Simulation summary

Compound & Space group & Functional & Specific heat capacity at 300 K [kJ/(kg K)] \\
\hline
ScSb3Te6 & R-3m, #166 & r2SCAN+rVV10 & 0.210 \\